Calculations on an aluminum-on-nitrogen antisite defect in Al1 N2 Sc1 [Pmc21] (crystallographic site 2a located at 0, 0.18, 0.56) with r²SCAN with HSE06 band edges (remark: further charges may be stable) yield a free-to-bound emission linewidth at 300 K (hole capture in charge state +2) of 0.51 eV.
Calculations on a-HfO2-La2O3-Al2O3-SiO2 (molar ratio 51.4:21.5:17.4:9.7) with r²SCAN+rVV10 (remark: a learned potential made the glass; this method failed its lab check; its conductivities tend to be low) yield an Allen-Feldman thermal conductivity at 600 K of 0.864 W m-1 K-1.
Calculations on Au7 Cu5 Y1 [Imm2] with DFT-r2SCAN yield a heat of formation of -0.27 eV atom⁻¹.
With r²SCAN+rVV10, we obtain for Ba3 S7 V2 [P63] a phonon cut-off frequency ν_max of 517 cm⁻¹, a highest long-wavelength LO phonon frequency ω_LO of 511 cm⁻¹, a DOS-weighted average phonon frequency ω_av of 192 cm⁻¹, a θ_D (from mean phonon frequency) of 369 K, a width of the widest forbidden frequency range between phonon bands of 96 cm⁻¹ and a zero-point energy of 35.7 meV atom⁻¹.
With DFT-r2SCAN, we obtain for Bi5 O12 Y3 [I-43m] a position of the strongest infrared absorption band of 413 cm⁻¹, an intensity of the strongest IR band of 6348 km/mol, an infrared intensity sum of 18121 km/mol and a highest polar longitudinal optical phonon frequency of 654 cm⁻¹.
Calculations on P-4m2 AlInP2(100) [zincblende (110)] on Pnma Sr3SiO(100) with r²SCAN+rVV10 yield an interface separation energy of 1.32 J m⁻², a minimum atom–atom distance between film and substrate of 2.52 Å and a dipole-induced potential shift at the interface of 3.05 eV.
With DFT-r2SCAN, we obtain for Bi1 In4 Sn1 [Pmmn] a resistivity–mean free path product along the worst axis of 14.5 ×10⁻¹⁶ Ω m².
Calculations on an iodine vacancy in As1 I6 Mg1 Rb1 [P312] with r²SCAN+rVV10 with HSE06 band edges yield a number of unpaired spins in charge state +1 of 0.00, a number of unpaired spins in charge state 0 of 1 and a number of unpaired spins in charge state -1 of 0.00.
Calculations on a-Ga2O3-SnO2 (molar ratio 42.9:57.1) with r²SCAN+rVV10 (remark: a learned potential made the glass) yield a 300 K min. thermal conductivity (Cahill-Pohl) of 1.0 W m-1 K-1, a high-temperature amorphous limit of thermal conductivity (Cahill–Pohl) of 1.2 W m-1 K-1, a longitudinal sound speed c_L of 5.46 km/s and a shear sound velocity of 2.81 km/s.
Calculations on Cu2CdGeTe2Se2 [C2] (at 300 K) with r²SCAN+rVV10 yield a percentage ratio of third-order to harmonic forces under classical thermal sampling of 22, a 100 × τ_4ph⁻¹/τ_total⁻¹ for heat-carrying modes of 16 and a 100 × κ_C/(κ_P + κ_C) of 2.
With DFT-r2SCAN, we obtain for Ag7 F31 Hf6 [R-3] an electric field gradient (EFG) V_zz at hafnium nuclei of 20.1 ×10²¹ V/m², a η_Q(Hf) of 0.13, an abs(C_Q) for Hf of 1634 MHz and a highest NQR transition frequency for Hf of 350 MHz.
Calculations on Cd1 Cu2 In2 Se5 [Cm] with r²SCAN+rVV10 (remark: may be too low, without LO-TO splitting) yield a phonon cut-off frequency ν_max of 231 cm⁻¹.
With r²SCAN and r²SCAN+rVV10, we obtain for Bi1 F1 Se2 Sr1 [P4/nmm] (remark: has imaginary modes) an ε_∞ of 13.7, a refractive index of 3.71, a Δn of 1.861, a sub-bandgap reflectance of 0.331, an electronic contribution to the polarizability of 24.0 Å³ per formula unit and a highest polar longitudinal optical phonon frequency of 370 cm⁻¹.
Calculations on Fe2 O7 Y2 [Fd-3m] with DFT-HSE06 yield a calculated bandgap E_g for a single spin orientation of 3.18 eV.
With DFT-r2SCAN, we obtain for Co3 Cu1 [P4/mmm] a calculated energy band gap of 0.00 eV.
With r²SCAN+U, we obtain for Ba3NiTa2O9 [P-3m1] a calculated E_g (direct) of 4.09 eV and a calculated SOC-corrected band gap of 3.89 eV.
With AM05, we obtain for a neutral tellurium vacancy in Mg1 Si1 Te4 Tl2 [I-42m] (32-atom host supercell, chemical potentials taken from the elemental phases) (remark: doubtful: it includes the strain energy of another functional's geometry) a defect formation energy of 1.75 eV.
Calculations on Ag1 Ga1 Si5 [P4/mmm] with DFT-PBEsol yield a calculated energy band gap of 0.00 eV.
Calculations on Cs4RbAu4 [I4/m] with DFT-HSE06 yield a calculated energy band gap of 0.00 eV.
Calculations on CuNiPt2O6 [Cmmm] with r²SCAN+U yield an absolute local spin moment on Cu including SOC of 0.66 μ_B.
Calculations on Ge1 Te5 Zn4 [P3m1] with r²SCAN+rVV10 yield a shear modulus G of 25 GPa and a Young's modulus E of 64 GPa.
Calculations on F1 Rb3 Te1 [Pm-3m] with r²SCAN+rVV10 yield a ρ of 4.09 g/cm³, an energy relative to competing phases of -57 meV atom⁻¹ and a cohesion energy of 3.12 eV atom⁻¹.
Calculations on Bi3CuS5 [C2/m] with r²SCAN with spin–orbit coupling (remark: The undoped crystal's own electrons and holes change the coefficient by 10 μV/K or more up to 10¹⁹ per cm³ at 300 K, up to 10²⁰ at 600 K and up to 10²⁰ at 900 K, and the second set's often at heavier doping and lower temperature too. Those values, of which some even have their sign reversed, hang on the gap, and on giving electrons and holes the same relaxation time. r2SCAN usually makes a gap too narrow. HSE06 gives these bands a gap of 0.38 eV) yield an intrinsic S at T = 300 K along the principal axis with the smallest σ of -125 μV K⁻¹, an intrinsic S at T = 600 K along the principal axis with the smallest σ of -82 μV K⁻¹ and an intrinsic S at T = 900 K along the principal axis with the smallest σ of -91 μV K⁻¹.
Calculations on YSnF7 [P21] with GW (G0W0@r²SCAN) yield a calculated energy band gap of 9.89 eV.
With DFT-HSE06, we obtain for fluorine replacing oxygen in a-Hf18.18La18.18O63.64 (averaged over sites) (remark: this method failed its lab check; a learned potential made the glass; only 1 of 6 sites gave a value) an effective Hubbard correlation energy U of the defect in the 0 charge state of -0.49 eV.
With DFT-HSE06, we obtain for (HBr)(Br2) [P-1] a calculated energy band gap of 2.68 eV.
With r²SCAN with HSE06 band edges, we obtain for Li on Cd's site in Cu2CdGeSeS3 [Cm] (in the growth that favours it most) a formation energy at the VBM for charge state 0 of 0.86 eV and a formation energy at the VBM for charge state -1 of 0.92 eV.
With DFT-r2SCAN, we obtain for Li2PbPuS4 [P2/m] an electron effective mass of 7.20 m_0.
Calculations on Magnéli phase V5O9 [P-1] with r²SCAN+U yield a resistivity–mean free path product along the worst axis of 668 ×10⁻¹⁶ Ω m² and a transport spin polarization P_t of 100 %.
Calculations on Mg2 Zn1 [P6222] with DFT-r2SCAN yield a Zn 3d partial density of states at the Fermi level per eV per Zn atom of 0.006.
Calculations on Ag1 Hf1 O5 P1 [C2/c] with DFT-r2SCAN yield an average self-force constant of Ag of 71 N/m, an average self-force constant of Hf of 352 N/m, an average self-force constant of P of 965 N/m and an average self-force constant of O of 308 N/m.
Calculations on La1 Mn1 N1 P1 [P4/nmm] (biaxially strained by +1.5% in the (001) plane) with DFT-PBEsol yield a calculated energy band gap of 0.00 eV.